Computed values

Calculations on antifluorite magnesium stannide in Fm3̄m with r²SCAN yield a mean linear thermal expansion at 300 K of 15.6 ppm/K, a mean linear thermal expansion from 300 to 1000 K of 16.4 ppm/K, a fully quasi harmonic thermal expansion at 300 K of 16.8 ppm/K, an electrons part of thermal expansion of 0.1 ppm/K, a mean Gruneisen parameter at 300 K of 1.39 and a thermal pressure at 300 K of 2.1 MPa/K. In experiments on it, the linear thermal expansion coefficient is 15 10⁻⁶/K (293 K) and the Grüneisen parameter is 1.27 (high-temperature value, thermal expansion). With r²SCAN, we obtain for L12 ZrIr3 in Pm-3m a mean linear thermal expansion at 300 K of 6.9 ppm/K, a mean linear thermal expansion from 300 to 1000 K of 7.2 ppm/K, a fully quasi harmonic thermal expansion at 300 K of 7.2 ppm/K, an electrons part of thermal expansion of 0.1 ppm/K, a mean Gruneisen parameter at 300 K of 2.27 and a thermal pressure at 300 K of 5.9 MPa/K. With r²SCAN, we obtain for orthorhombic Ti₅Si₄ in Pnma a mean linear thermal expansion at 300 K of 8.1 ppm/K, a mean linear thermal expansion from 300 to 1000 K of 9.2 ppm/K, a fully quasi harmonic thermal expansion at 300 K of 8.4 ppm/K, an electrons part of thermal expansion of 0.1 ppm/K, a mean Gruneisen parameter at 300 K of 1.50 and a thermal pressure at 300 K of 3.6 MPa/K. Calculations on Ti5Si3 in P63/mcm with r²SCAN yield a mean linear thermal expansion at 300 K of 7.7 ppm/K, a mean linear thermal expansion from 300 to 1000 K of 8.7 ppm/K, a fully quasi harmonic thermal expansion at 300 K of 8.0 ppm/K, an electrons part of thermal expansion of 0.1 ppm/K, a mean Gruneisen parameter at 300 K of 1.40 and a thermal pressure at 300 K of 3.3 MPa/K. In experiments on it, the linear thermal expansion coefficient is 10.8 10⁻⁶/K (approximate). Calculations on rhombohedral In₆IrO₁₂ in R3̄ with r²SCAN yield a mean linear thermal expansion at 300 K of 6.4 ppm/K, a mean linear thermal expansion from 300 to 1000 K of 7.6 ppm/K, a fully quasi harmonic thermal expansion at 300 K of 6.6 ppm/K, a mean Gruneisen parameter at 300 K of 1.20, a thermal pressure at 300 K of 3.2 MPa/K and a zero point swelling of 0.62 % of volume. Calculations on tetragonal lead titanium oxide with r²SCAN yield a mean linear thermal expansion at 300 K of 6.4 ppm/K, a mean linear thermal expansion from 300 to 1000 K of 6.5 ppm/K, a fully quasi harmonic thermal expansion at 300 K of 6.7 ppm/K, a mean Gruneisen parameter at 300 K of 0.29, a thermal pressure at 300 K of 0.74 MPa/K and a zero point swelling of 0.20 % of volume. In the lab, PbTiO3 (P4mm) shows a linear thermal expansion coefficient of -6 10⁻⁶/K (perovskite, ceramic). Calculations on cubic ordered Cd₀.₈₇₅Zn₀.₁₂₅Te in F4̄3m with r2SCAN+rVV10 yield a mean linear thermal expansion at 300 K of 5.3 ppm/K, a mean linear thermal expansion from 300 to 1000 K of 5.6 ppm/K, a fully quasi harmonic thermal expansion at 300 K of 5.6 ppm/K, a mean Gruneisen parameter at 300 K of 0.58, a thermal pressure at 300 K of 0.69 MPa/K and a zero point swelling of 0.27 % of volume. Calculations on orthorhombic Y₃Pd₂Si₃ in Cmcm with r²SCAN yield a mean linear thermal expansion at 300 K of 12.5 ppm/K, a mean linear thermal expansion from 300 to 1000 K of 12.9 ppm/K, a fully quasi harmonic thermal expansion at 300 K of 14.2 ppm/K, an electrons part of thermal expansion of -0.1 ppm/K, a mean Gruneisen parameter at 300 K of 1.90 and a thermal pressure at 300 K of 3.7 MPa/K. With r²SCAN, we obtain for orthorhombic strontium zirconium oxide in Pnma a mean linear thermal expansion at 300 K of 8.2 ppm/K, a mean linear thermal expansion from 300 to 1000 K of 9.3 ppm/K, a fully quasi harmonic thermal expansion at 300 K of 8.5 ppm/K, a mean Gruneisen parameter at 300 K of 1.58, a thermal pressure at 300 K of 3.8 MPa/K and a zero point swelling of 0.60 % of volume. As measured, SrZrO3 (Pnma) has a linear thermal expansion coefficient of 9.64 10⁻⁶/K (298 to 1273 K).